ZnTl2SnP4 (I-42m) by SOGGA11 → Γ-point frequency of the computational cell's topmost phonon branch 317.8 1/cm